Calculated properties

[r²SCAN, Reuss's bound at 300 K] ZrTaC₂ (zirconium tantalum carbide) (R3̄m, rhombohedral): Reuss bulk modulus K_R at 300 K (r2SCAN) = 274.7 GPa